DFT results

Formula  Space group  Method  Remark  Result
SmIn2Bi  P4/mmm, No. 123  r²SCAN  -  volume of the conventional unit cell 108.9 Å³; number of atoms in the cell 4
Zn5S2Se3  Imm2, No. 44  SOGGA  -  conventional cell volume 417.1 Å³; number of atoms in the cell 20
inverse Heusler Mn2RuSi  F-43m, No. 216  GGA-PBEsol  doubtful  volume of the conventional unit cell 187.0 Å³; number of formula units Z 4; volume per atom 11.69 Å³
Ta3In  P4/mmm, No. 123  SCAN+rVV10  -  unit cell volume 73.16 Å³; number of atoms in the cell 4
LaLu2NbO7  Cmcm, No. 63  MACE-MPA-0 (machine-learned potential)  -  unit-cell volume (44 atoms) 595.2 Å³; volume per atom 13.53 Å³
barium orthosilicate  Fddd, No. 70  rigid-ion Morse (force field)  -  unit cell volume (Z = 8) 998.6 Å³
Co2FeGa  Fm-3m  B3LYP  -  conventional cell volume 190.7 Å³; number of formula units Z 4; volume per atom 11.92 Å³
LaSi3Ge2  Imm2, No. 44  GGA-PBEsol  -  unit cell volume 227.7 Å³; number of formula units Z 2; volume per atom 18.97 Å³
Eu2AlTaO6  Fm-3m, No. 225  HSE  -  unit cell volume (Z = 4) 471.6 Å³
NiCu2Si  I4/mmm  BLYP  -  volume of the unit cell (8 atoms) 98.52 Å³
Ag2SeS3  Cc, No. 9  r²SCAN  -  cell volume 540.2 Å³; number of formula units Z 4
MgAl2SnP4  I-4, No. 82  r2SCANh  -  volume of the unit cell 359.2 Å³; number of atoms in the cell 16
NaCa3SbO6  R-3c, No. 167  r²SCAN  -  unit cell volume (hexagonal axes) 856.0 Å³; number of formula units Z 6
Sr5CaSSe3Te2  Cm  r²SCAN  -  cell volume 766.7 Å³; number of atoms in the cell 24; volume per atom 31.94 Å³
Ba3SnNb2O9  P-3m1, No. 164  GGA-PBEsol  -  volume of the unit cell (15 atoms) 227.9 Å³
Ba3GaN3  P6_3/m, No. 176  r²SCAN  -  conventional cell volume (14 atoms) 320.6 Å³; volume per atom 22.90 Å³